DFT results

1. PtGeS4 in P2/m: HSE06+D3 volume of the unit cell (Z = 1) 116.8 Å³
2. In2Ga in I4/mcm: r2SCAN+rVV10 cell volume V 279.7 Å³, number of atoms in the cell 12
3. Co4Al3Sn in P4/mmm: MACE-MPA-0 (machine-learned potential) volume of the conventional unit cell 99.21 Å³, number of formula units Z 1
4. CaGaSi in Imma: r2SCAN meta-GGA unit cell volume (12 atoms) 229.0 Å³
5. K2C2O5 in P21: r2SCAN meta-GGA volume of the unit cell 251.5 Å³, number of atoms in the cell 18
6. LiCa2RhH5 in P4/mmm: r2SCAN meta-GGA unit cell volume 96.21 Å³, number of atoms in the cell 9
7. Pb3Hf2S7 in Pnma: r2SCAN+rVV10 unit cell volume (Z = 4) 1183 Å³
8. LaSO in Cmce: r2SCAN+D3(BJ) unit-cell volume 463.4 Å³, number of formula units Z 8, volume per atom 19.31 Å³
9. Ca2Rh2Hg in Immm: OFR2 unit cell volume (Z = 2) 211.4 Å³
10. Ti6CuTe2 in P-62m: HSE06 hybrid DFT cell volume 156.3 Å³, number of formula units Z 1
11. scandium aluminate in R32: MACE-MPA-0+D3(BJ) (machine-learned potential) cell volume V (hexagonal axes) 303.7 Å³, number of formula units Z 6
12. Cu2ZnSnSTe3 in P1: PET-OMat-S (machine-learned potential) unit cell volume (Z = 1) 215.3 Å³
13. SnSi3 in P3m1: SevenNet-0 (machine-learned potential) unit cell volume 94.23 Å³, number of formula units Z 1
14. ordered Nb0.4Ta0.6C in C2/m: DFT (PBE) unit cell volume (20 atoms) 224.6 Å³
15. lanthanum aluminum oxide in P3m1: DFT (PBE) volume of the unit cell 69.03 Å³, number of atoms in the cell 5
16. Hg7Se5Te2 in R3m: PET-OMAD-S (machine-learned potential) volume of the unit cell (hexagonal axes, Z = 3) 1279 Å³
17. Hg in Im-3m: r2SCAN meta-GGA unit-cell volume (2 atoms) 53.80 Å³
18. CuTaS3 in Pnma: r2SCAN+rVV10 cell volume V 388.6 Å³, number of atoms in the cell 20, volume per atom 19.43 Å³
19. ScCu4In3O8 in C2/m: DFT (PBE) unit cell volume 445.9 Å³, number of atoms in the cell 32
20. Zr2PtGeSi in C2/m: r2SCAN meta-GGA unit cell volume 349.5 Å³, number of atoms in the cell 20
21. CdBe4STe4 in Imm2: DFT (PBE) unit cell volume (Z = 2) 462.7 Å³, volume per atom 23.14 Å³
22. CoCuAl in F-43m: MACE-MPA-0 (machine-learned potential) unit-cell volume (12 atoms) 171.0 Å³
23. TiTaN2 in P-6m2: PET-MAD-S 1.6 (machine-learned potential) cell volume (Z = 1) 40.13 Å³
24. Hg3ZrSe2Br6 in P21/c: DFT (PBEsol) unit cell volume 713.8 Å³, number of atoms in the cell 24